DFT results

Li4MgIn2GeTe4Se4 (P-42m) by r²SCAN+rVV10 → unit cell volume (16 atoms) 446.4 Å³, volume per atom 27.90 Å³
KSbTeO6 (Imma) by DFT-r2SCAN → unit cell volume 523.4 Å³, number of atoms in the cell 36, volume per atom 14.54 Å³
Mg5Cu3 (Cmmm) by HISS → unit cell volume 276.9 Å³, number of atoms in the cell 16
SmAuGe (Cmc21) by PET-OMat-S (machine-learned potential) → unit cell volume (12 atoms) 266.6 Å³
HfTaTeSSe2 (Pm) by rVV10 → unit cell volume 591.2 Å³, number of formula units Z 4, volume per atom 24.63 Å³
TaP4 (C2/c) by DFT-PBEsol → unit cell volume (Z = 4) 338.4 Å³
GaAl2PAs2 (P3m1) by PBEsol+D3 → unit cell volume (Z = 1) 130.8 Å³, volume per atom 21.80 Å³
zinc-blende ZnSe (F-43m) by DFT-r2SCAN → unit cell volume 181.8 Å³, number of formula units Z 4
LiBa2CuSb2 (P-6m2) by PET-MAD-S 1.6+D3(BJ) (machine-learned potential) → unit cell volume (6 atoms) 177.8 Å³
Ta2N2PF (Pc) by PBE+D3(BJ) → unit cell volume (Z = 2) 160.4 Å³
W23Si44Bi8As2 (Pmmm) by DFT-r2SCAN → unit cell volume (Z = 1) 1207 Å³
NaCl-type lutetium monosulfide by DFT-PBE → unit cell volume (Z = 4) 156.2 Å³
chalcopyrite LiInS2 (I-42d) by DFT-r2SCAN → unit cell volume (16 atoms) 365.3 Å³
LuBiCd2O6 (R-3) by r²SCAN+rVV10 → unit cell volume (hexagonal axes, 30 atoms) 404.1 Å³, volume per atom 13.47 Å³
Ti6IrSb (Pm-3) by PET-OMat-S (machine-learned potential) → unit cell volume (Z = 1) 133.6 Å³
KLaSn2O6 (I-42m) by MACE-MPA-0 (machine-learned potential) → unit cell volume 272.9 Å³, number of atoms in the cell 20
Lu5Si5O17 (P1) by DFT-r2SCAN → unit cell volume 690.1 Å³, number of atoms in the cell 54
CaFeSb2 (P4/nmm) by DFT-r2SCAN → unit cell volume 197.0 Å³, number of formula units Z 2
NbW4VC6 (P-6m2) by revTPSS → unit cell volume 124.1 Å³, number of formula units Z 1
FeMg6Ge2 (P-62m) by MACE-MPA-0 (machine-learned potential) → unit cell volume 169.7 Å³, number of atoms in the cell 9, volume per atom 18.86 Å³
ordered Mg2TeI1.5Br0.5 (Cm) by optB86b-vdW → unit cell volume (20 atoms) 603.1 Å³
FePt6Cu (P4/mmm) by DFT (LDA) → unit cell volume (8 atoms) 111.3 Å³
1T-titanium ditelluride (P-3m1) by revPBE (remark: it relaxed far from the starting structure) → unit cell volume 125.0 Å³, number of atoms in the cell 3
BaSrZnSe3 (Pnma) by r²SCAN+rVV10 → unit cell volume 669.6 Å³, number of atoms in the cell 24, volume per atom 27.90 Å³